First-principles data

crystal & space group & method & elastic stiffness c44 [GPa] & Hill-averaged Poisson ratio & polycrystalline P-wave velocity [km s⁻¹] & v$_{t}$ (polycrystal) [km s⁻¹] & Debye temperature from elastic wave velocities [K] \\
\hline
La$_{2}$CuAgGe$_{2}$ & P$\bar{6}$m2 & MACE-MPA-0 (machine-learned potential) & 33.99 & 0.276 & 3.931 & 2.187 & 252.8 \\
V$_{2}$WIn & P4/mmm & PET-OMat-S (machine-learned potential) & 97.24 & 0.296 & 4.953 & 2.667 & 351.0 \\